{"formula": "PtCuAl", "sg": "P3̄m1, trigonal", "case": "neutral Va_Al center, periodic cell with 36 atoms", "xc": "HSE06 hybrid DFT", "density of states within about 0.4 eV of the Fermi energy [states/eV per atom]": 0.282}
{"formula": "Pd₃Te₂", "sg": "Cmcm, orthorhombic", "case": "Pt_Pd center (9-fold site), doped with 5.56% platinum", "xc": "r²SCAN-L", "density of states within about 0.4 eV of the Fermi energy [states/eV per atom]": 0.562}
{"formula": "TiPt3S6Te2", "sg": "P3m1", "xc": "r²SCAN+rVV10", "density of states within about 0.4 eV of the Fermi energy [states/eV per atom]": 0.630, "DOS spin polarization near EF [%]": 8.99, "highest spin moment of any atom [μB]": 0.231}
{"formula": "BaAl₂Sn₂", "sg": "P4/nmm, tetragonal", "case": "neutral Va_Ba center, periodic cell with 30 atoms", "xc": "r2SCAN meta-GGA", "density of states within about 0.4 eV of the Fermi energy [states/eV per atom]": 0.311}
{"formula": "YInIr₂O₇", "sg": "Imma, orthorhombic", "xc": "v2-sregTM", "density of states within about 0.4 eV of the Fermi energy [states/eV per atom]": 0.453}
{"formula": "W₂V₄C₅Si", "sg": "P3m1, trigonal", "xc": "GGA-PBEsol", "density of states within about 0.4 eV of the Fermi energy [states/eV per atom]": 0.639, "shear modulus (VRH average) [GPa]": 161.0, "Hill Young's modulus EH [GPa]": 408.8, "elastic constant C11 [GPa]": 498.2, "elastic constant C12 [GPa]": 195.8, "elastic constant C13 [GPa]": 156.9}
{"formula": "Hf₈FeCoZn₂", "sg": "I4/mmm, tetragonal", "xc": "r2SCAN meta-GGA", "density of states within about 0.4 eV of the Fermi energy [states/eV per atom]": 0.680, "DOS spin polarization near EF [%]": -11.70, "shear modulus (VRH average) [GPa]": 63.56, "Hill Young's modulus EH [GPa]": 162.8, "highest spin moment of any atom [μB]": 1.312, "νH": 0.281}
{"formula": "Pt12CoNi2", "sg": "I4/m", "xc": "GGA-PBEsol", "density of states within about 0.4 eV of the Fermi energy [states/eV per atom]": 1.448, "DOS spin polarization near EF [%]": -22.34, "highest spin moment of any atom [μB]": 1.972}
{"formula": "Hf3Ti2Se9Te", "sg": "P3m1", "case": "-4.5% uniaxial strain along [11-20], other dimensions held", "xc": "r²SCAN+D3(BJ)", "remark": "doubtful: the average over energy may be far from the value at the Fermi level itself, and can even change the other way", "density of states within about 0.4 eV of the Fermi energy [states/eV per atom]": 0.203}
{"formula": "Al₃GaN₂As₂", "sg": "Cmm2, orthorhombic", "xc": "HSE06 hybrid DFT", "density of states within about 0.4 eV of the Fermi energy [states/eV per atom]": 0.103}
{"formula": "HfZr3Zn8", "sg": "P3m1", "case": "neutral Zn vacancy (site 2 of 4), 36-atom cell", "xc": "HSE06 hybrid DFT", "density of states within about 0.4 eV of the Fermi energy [states/eV per atom]": 0.744}
{"formula": "Pt2Pd8MgInGe2", "sg": "I4/mmm", "case": "+3.6% biaxial strain in the (001) plane", "xc": "r2SCAN meta-GGA", "density of states within about 0.4 eV of the Fermi energy [states/eV per atom]": 0.508, "strain energy [meV atom⁻¹]": 18.70, "average in-plane normal stress (+ tensile, − compressive) [GPa]": 5.243}
{"formula": "TaNb₃Ni₂Si₄", "sg": "Cm, monoclinic", "xc": "r²SCAN+rVV10", "density of states within about 0.4 eV of the Fermi energy [states/eV per atom]": 0.300, "alloy formation enthalpy from the Immm parent compounds Nb₂NiSi₂ and Ta₂NiSi₂ [meV atom⁻¹]": -0.936}
{"formula": "Mg₂Ir₂Si", "sg": "P4/mbm, tetragonal", "xc": "optPBE-vdW", "density of states within about 0.4 eV of the Fermi energy [states/eV per atom]": 0.425}
{"formula": "LaCoIn₅", "sg": "P4/mmm, tetragonal", "case": "Zr_La center, 1 of 4 replaced", "xc": "AM05", "density of states within about 0.4 eV of the Fermi energy [states/eV per atom]": 0.480}
{"formula": "TaHf₇N₄", "sg": "P3m1, trigonal", "case": "with the lattice vectors of TaNb₇N₄", "xc": "HSE12s", "density of states within about 0.4 eV of the Fermi energy [states/eV per atom]": 0.451}